DFT results

1. BeCdZn$_3$Se$_5$ (Imm2): r2SCAN conventional cell volume (20 atoms) 453.3 Å³
2. Zn$_2$SSe (P3m1): PBEsol volume of the conventional unit cell 83.21 Å³, number of formula units Z 1